Q: What does r2SCAN give for YMn9Fe3 (space group C2/m)?
A: The mean Bader charge (Y) is 1.64 e, the mean Bader charge (Mn) is 0.01 e and the mean Bader charge (Fe) is -0.56 e.

Q: What does r²SCAN+rVV10 give for C10H6AgNO2 (space group C2/c)?
A: The mean Bader charge (Ag) is 0.64 e, the mean Bader charge (C) is 0.26 e, the mean Bader charge (O) is -1.23 e, the mean Bader charge (N) is -1.29 e and the mean Bader charge (H) is 0.08 e.